Crystal  Symmetry  Theory  Remark  net magnetic moment [μB per formula unit]
Ni5Ir2Al5Si3  R3m  DFT-r2SCAN  -  0.00
Co4InGe  P-6m2  DFT-PBE  another spin order may be lower  3.99
Cu4GaAl7O16  P2/m  r2SCAN+U  -  0.00
YRe2  P6_3/mmc  DFT-r2SCAN  -  0.00
PbZrS2  P6_3/mmc  DFT-r2SCAN  -  0.00
Hf5Fe4Ga  P4/mmm  DFT-r2SCAN  another spin order may be lower  1.81
KInO2  R-3m  DFT-r2SCAN  -  0.00
Sc6GaSn2  P-62m  DFT-r2SCAN  -  5.08
BaMg2Ga2N4  P4/m  DFT-r2SCAN  -  0.00
VCr3Mn2  Cm  DFT-r2SCAN  -  0.00
Ba5Ta2O10  Cmc21  r2SCANh  -  0.00
Cu2CoGeSe4  I-42m  PBEsol+SOC  -  0.00
LaFe5Sn  P6_3/mmc  DFT-PBE  another spin order may be lower  10.45
Mg4HgS5  R3m  DFT-HSE06  -  0.00
MgSnF6  R-3  DFT-r2SCAN  -  0.00
CrSn2O6  P4_2/mnm  WC  -  2.00